r²SCAN predicts that Ca1 Pd2 Y1 (P4/mmm) has an electron occupation of the 4d subshell per yttrium atom of 2.0, a mean energy of the filled yttrium 4d states measured from the Fermi level of -2.36 eV, an electron occupation of the 4d subshell per palladium atom of 9.5 and a mean energy of the filled palladium 4d states measured from the Fermi level of -3.16 eV.
r²SCAN predicts that Ga2 In1 Mg9 (P4/mmm) has an electron occupation of the 5s subshell per indium atom of 1.7, a mean energy of the filled indium 5s states measured from the Fermi level of -5.62 eV, an electron occupation of the 5p subshell per indium atom of 3.5, a mean energy of the filled indium 5p states measured from the Fermi level of -2.53 eV, an electron occupation of the 4s subshell per gallium atom of 1.7 and a mean energy of the filled gallium 4s states measured from the Fermi level of -6.07 eV.
r²SCAN gives Al1 Ge3 Sr3 (C2/m) an electron occupation of the 3p subshell per aluminum atom of 2.2, a mean energy of the filled aluminum 3p states measured from the Fermi level of -3.86 eV, an electron occupation of the 4s subshell per germanium atom of 1.5, a mean energy of the filled germanium 4s states measured from the Fermi level of -8.43 eV, an electron occupation of the 4p subshell per germanium atom of 3.6 and a mean energy of the filled germanium 4p states measured from the Fermi level of -2.33 eV.
r²SCAN predicts that Al2 Ca2 In1 Pd5 (P4/mbm) has an electron occupation of the 4d subshell per palladium atom of 9.5, a mean energy of the filled palladium 4d states measured from the Fermi level of -3.48 eV, an electron occupation of the 5s subshell per indium atom of 1.2, a mean energy of the filled indium 5s states measured from the Fermi level of -6.11 eV, an electron occupation of the 5p subshell per indium atom of 2.4 and a mean energy of the filled indium 5p states measured from the Fermi level of -2.82 eV.
r²SCAN+U gives KCrP2O7 (P21/c) an electron occupation of the 3p subshell per potassium atom of 6.0, a centre of gravity of the occupied K 3p states with respect to the top of the valence band of -11.60 eV, an electron occupation of the 3d subshell per chromium atom of 4.0, a centre of gravity of the occupied Cr 3d states with respect to the top of the valence band of -2.14 eV, an electron occupation of the 3p subshell per phosphorus atom of 1.1 and a centre of gravity of the occupied P 3p states with respect to the top of the valence band of -5.84 eV.
r²SCAN+U gives Ca3 Co1 O6 Sc1 (R-3c) an electron occupation of the 3d subshell per cobalt atom of 7.2, a centre of gravity of the occupied Co 3d states with respect to the top of the valence band of -2.06 eV, an electron occupation of the 3d subshell per scandium atom of 1.3, a centre of gravity of the occupied Sc 3d states with respect to the top of the valence band of -2.69 eV, an electron occupation of the 2p subshell per oxygen atom of 5.2 and a centre of gravity of the occupied O 2p states with respect to the top of the valence band of -2.30 eV.
r²SCAN+rVV10 gives SbSe (C2/m) an electron occupation of the 5s subshell per antimony atom of 1.8, a mean energy of the filled antimony 5s states measured from the Fermi level of -9.27 eV, an electron occupation of the 5p subshell per antimony atom of 2.8, an electron occupation of the 4p subshell per selenium atom of 4.4 and a mean energy of the filled selenium 4p states measured from the Fermi level of -3.48 eV.
r²SCAN+U gives LiAcNpO5 (C2/c) an electron occupation of the 5f subshell per neptunium atom of 3.5, a centre of gravity of the occupied Np 5f states with respect to the top of the valence band of -1.38 eV, an electron occupation of the 2p subshell per oxygen atom of 4.6 and a centre of gravity of the occupied O 2p states with respect to the top of the valence band of -2.08 eV.